BaTe4Y2 (Cmcm), 300 K / r²SCAN+rVV10 / third-order anharmonic force in classically sampled thermal configurations as a percent of the harmonic force: 20 / % of heat-carrying phonon scattering from 4ph processes: 19 / percentage contribution of tunneling to thermal conductivity: 11